| compound | space group | theory | remark | result |
|---|---|---|---|---|
| In₅PdSc₆ | No. 65 | r2SCAN | - | formation energy per atom -0.57 eV/atom |
| Zn₄Pd₅Ni | No. 123 | r2SCAN | - | DOS(EF) 0.37 per eV per atom |
| Ag6TeS2 | C2/m | r²SCAN+rVV10 | has imaginary modes; may be too low, without LO-TO splitting | highest phonon frequency ω_max 294 cm-1 |
| Sr₂GeSe₄ | No. 11 | r²SCAN+rVV10 | - | me* 0.71 m_e |